Simulation summary

compound & space group & functional & remark & result \\
\hline
TiFe & Pm-3m & PBEsol & - & unit cell volume 24.71 Å³; number of atoms in the cell 2 \\
cubic Ag$_{3}$ZrTe$_{4}$ & P$\bar{4}$3m, cubic & r2SCAN+rVV10 & - & volume of the conventional unit cell (Z = 1) 253.3 Å³; volume per atom 31.66 Å³ \\
tetragonal Li$_{2}$Pd$_{2}$Be & I4/mmm, tetragonal & r2SCAN & - & unit-cell volume (10 atoms) 134.1 Å³; volume per atom 13.41 Å³ \\
tetragonal Cd$_{3}$Zn$_{2}$Te$_{5}$ & I$\bar{4}$m2, tetragonal & PET-MAD-S 1.6 (machine-learned potential) & - & unit-cell volume 647.7 Å³; number of formula units Z 2 \\
Ti2MnOs & Fm-3m & PBE & - & volume of the unit cell (16 atoms) 226.3 Å³; volume per atom 14.14 Å³ \\
TaAgPt3 & Cm & PBEsol & - & cell volume 155.8 Å³; number of atoms in the cell 10 \\
tetragonal VAl$_{2}$F$_{4}$ & I4/mmm, tetragonal & PBEsol & doubtful & cell volume (14 atoms) 241.1 Å³; volume per atom 17.22 Å³ \\
trigonal SrPtV$_{2}$O$_{8}$ & P$\bar{3}$m1, trigonal & r2SCAN & - & conventional cell volume (12 atoms) 178.1 Å³; volume per atom 14.84 Å³ \\
monoclinic FeCo$_{4}$Pd$_{5}$PtCu & Pm, monoclinic & PBEsol & - & conventional cell volume (Z = 1) 154.8 Å³ \\
rhombohedral CdSiF$_{6}$ & R$\bar{3}$, rhombohedral & vdW-DF3-opt1 & - & unit cell volume (hexagonal axes) 289.0 Å³; number of atoms in the cell 24 \\
trigonal As$_{3}$TeSe$_{2}$ & P$\bar{3}$m1, trigonal & r2SCAN+rVV10 & - & unit cell volume 291.0 Å³; number of formula units Z 2 \\
RbKCl2 & Fm-3m & PET-OMAD-S+D3(BJ) (machine-learned potential) & - & conventional cell volume 417.5 Å³; number of formula units Z 4 \\
YNiGa4 & Cmcm & r2SCAN & - & unit-cell volume (Z = 4) 403.4 Å³ \\
tetragonal CsSrCl$_{3}$ (cesium strontium chloride) & P4/mbm, tetragonal & PBEsol+D3(BJ) & - & unit cell volume 326.4 Å³; number of formula units Z 2; volume per atom 32.64 Å³ \\
triclinic Mg$_{2}$Zn$_{3}$S$_{2}$O$_{3}$ & P1, triclinic & r2SCANh & - & unit cell volume 147.2 Å³; number of formula units Z 1 \\
tetragonal HfZrTa$_{2}$O$_{8}$ & P$\bar{4}$m2, tetragonal & PBE & - & cell volume 132.5 Å³; number of atoms in the cell 12; volume per atom 11.04 Å³ \\
tetragonal GeSb$_{2}$Se$_{4}$ & I$\bar{4}$m2, tetragonal & MACE-MPA-0 (machine-learned potential) & - & cell volume V (Z = 2) 371.1 Å³ \\
tetragonal MoRuRhAl & P4mm, tetragonal & PBEsol & - & unit cell volume (4 atoms) 54.97 Å³ \\
PbCl2-type thorium disulphide & - & rev-vdW-DF2 & - & unit cell volume 266.8 Å³; number of atoms in the cell 12 \\
cubic TiMnFeGa & F$\bar{4}$3m, cubic & optB88-vdW & - & volume of the conventional unit cell (Z = 4) 201.9 Å³ \\
orthorhombic Ga$_{2}$Te$_{5}$ (digallium pentatelluride) & Cmc2$_{1}$, orthorhombic & r2SCAN+rVV10 & - & cell volume V 906.4 Å³; number of atoms in the cell 28 \\
cubic Al$_{4}$C$_{3}$ (tetraaluminium tricarbide) & Fd$\bar{3}$m, cubic & HSE06 & - & cell volume V 622.7 Å³; number of formula units Z 8 \\
tetragonal Y$_{2}$O$_{2}$ClI & P4mm, tetragonal & mBEEF & - & unit cell volume 135.6 Å³; number of formula units Z 1 \\
orthorhombic Ni$_{2}$CoO$_{4}$ & Cmmm, orthorhombic & r2SCAN & - & cell volume V (14 atoms) 132.4 Å³ \\
cubic LiLa$_{2}$Ru & Fm$\bar{3}$m, cubic & r2SCAN+rVV10 & - & conventional cell volume (16 atoms) 379.2 Å³ \\
tetragonal Ag$_{5}$Cu$_{4}$ & I4/mmm, tetragonal & PBEsol & - & unit cell volume (18 atoms) 257.7 Å³ \\
orthorhombic Ta$_{2}$O$_{5}$ (ditantalum pentoxide) & Cmmm, orthorhombic & SevenNet-l3i5+D3(BJ) (machine-learned potential) & - & conventional cell volume (14 atoms) 196.2 Å³; volume per atom 14.02 Å³ \\
hexagonal Pd$_{2}$Ge & - & MACE-MPA-0 (machine-learned potential) & - & unit cell volume (9 atoms) 139.3 Å³ \\
monoclinic BaGa$_{2}$Al$_{2}$ & C2/m, monoclinic & PBE & - & volume of the conventional unit cell (Z = 4) 470.4 Å³; volume per atom 23.52 Å³ \\
CuAu-type In$_{0.5}$Ga$_{0.5}$P & - & LAK & - & volume of the conventional unit cell (4 atoms) 95.36 Å³ \\
monoclinic TaSnS$_{2}$Se$_{2}$ & C2/m, monoclinic & PBE+D3(BJ) & - & volume of the conventional unit cell 275.2 Å³; number of formula units Z 2; volume per atom 22.93 Å³ \\
OsSi4Sb4 & P1 & PET-OMAD-S (machine-learned potential) & - & unit cell volume 203.7 Å³; number of atoms in the cell 9 \\